{"compound": "Sr₂SnSiGe", "space_group": "Pm, No. 6", "method": "PBEsol+D3", "cell volume V (Z = 1) [Å³]": 130.8}
{"compound": "GdAcV₂O₈", "space_group": "I4̄m2, No. 119", "method": "r²SCAN", "cell volume V (Z = 2) [Å³]": 361.0}
{"compound": "IrPtCo₆Si₄", "space_group": "Pm, No. 6", "method": "MACE-MPA-0 (machine-learned potential)", "cell volume V (Z = 1) [Å³]": 140.1}
{"compound": "GdAuSb", "space_group": "P63/mmc", "method": "r²SCAN", "cell volume V [Å³]": 300.0, "number of formula units Z": 4, "volume per atom [Å³]": 25.00}
{"compound": "Hf₄Si₃Ge", "space_group": "Cmmm, No. 65", "method": "PET-OMAD-S (machine-learned potential)", "cell volume V [Å³]": 279.5, "number of atoms in the cell": 16, "volume per atom [Å³]": 17.47}
{"compound": "NaSbO₂", "space_group": "I4̄, No. 82", "method": "PBE", "cell volume V (Z = 8) [Å³]": 734.7, "volume per atom [Å³]": 22.96}
{"compound": "LiB₆C", "space_group": "Amm2, No. 38", "method": "r²SCAN", "cell volume V (32 atoms) [Å³]": 237.8}
{"compound": "K₂HgSnS₄", "space_group": "C2, No. 5", "method": "MACE-MPA-0 (machine-learned potential)", "cell volume V (16 atoms) [Å³]": 467.4, "volume per atom [Å³]": 29.21}
{"compound": "CoFePtNi", "space_group": "P2/m, No. 10", "method": "PET-OMat-S (machine-learned potential)", "cell volume V [Å³]": 50.08, "number of formula units Z": 1}
{"compound": "Lu2CrO6", "space_group": "I-42m", "method": "PET-MAD-S 1.6 (machine-learned potential)", "cell volume V (Z = 2) [Å³]": 229.9}
{"compound": "In₂GaAlN₄", "space_group": "Pm, No. 6", "method": "PBE", "cell volume V (8 atoms) [Å³]": 107.5}
{"compound": "MgZn₄S₅", "space_group": "I4̄m2, No. 119", "method": "PBE", "cell volume V [Å³]": 414.7, "number of formula units Z": 2}
{"compound": "Rb₃KCu₄O₄", "space_group": "Imm2, No. 44", "method": "MACE-MPA-0 (machine-learned potential)", "cell volume V [Å³]": 572.2, "number of atoms in the cell": 24, "volume per atom [Å³]": 23.84}
{"compound": "Tl₂CoF₅", "space_group": "P4/mmm, No. 123", "method": "r2SCAN+U", "cell volume V (Z = 1) [Å³]": 148.6}
{"compound": "MgCdZn₂O₄", "space_group": "Amm2, No. 38", "method": "SevenNet-l3i5 (machine-learned potential)", "cell volume V [Å³]": 225.0, "number of atoms in the cell": 16}
{"compound": "grattarolaite (Fe₃O₃(PO₄))", "space_group": "R3m, No. 160", "method": "PBE", "cell volume V (hexagonal axes, Z = 3) [Å³]": 389.4}
{"compound": "MnPd₂Al₄", "space_group": "R3̄m, No. 166", "method": "SevenNet-0 (machine-learned potential)", "cell volume V (hexagonal axes, Z = 3) [Å³]": 322.8}
{"compound": "Ag₉Cu", "space_group": "P4/m, No. 83", "method": "r²SCAN", "cell volume V (10 atoms) [Å³]": 167.3}
{"compound": "Mn₄Rh₄CoIr₃Si₄", "space_group": "P4̄3m, No. 215", "method": "MACE-MPA-0 (machine-learned potential)", "cell volume V (16 atoms) [Å³]": 210.9, "volume per atom [Å³]": 13.18}
{"compound": "InGa₃Se₂S₂", "space_group": "P3m1, No. 156", "method": "LDA", "cell volume V [Å³]": 186.5, "number of formula units Z": 1}
{"compound": "L21 Co₂TaAl", "method": "r²SCAN", "cell volume V (Z = 4) [Å³]": 207.5}
{"compound": "BaCaCuGa", "space_group": "R3m, No. 160", "method": "r2SCAN+rVV10", "cell volume V (hexagonal axes) [Å³]": 383.7, "number of formula units Z": 3}
{"compound": "Mg₃Cd₂ZnS₆", "space_group": "P3m1, No. 156", "method": "PBEsol", "cell volume V [Å³]": 272.9, "number of atoms in the cell": 12}
{"compound": "rock salt TlBr", "method": "r2SCAN+rVV10", "cell volume V [Å³]": 287.8, "number of formula units Z": 4, "volume per atom [Å³]": 35.97}